{"formula": "orthorhombic ordered MoAs0.5P0.5", "sg": "Pmm2", "case": "superlattice period 1 + 1", "xc": "hybrid DFT (HSE06)", "calculated band-gap energy [eV]": 0.00}